DFT results

- B2 RuAl: PET-OMat-S (machine-learned potential) (remark: without LO-TO splitting) highest-frequency Γ mode without LO–TO splitting 305 cm-1
- GaBP2 (P3m1), +2.4% biaxial strain in the (0001) plane: DFT (PBEsol) (remark: without LO-TO splitting) highest-frequency Γ mode without LO–TO splitting 700 cm-1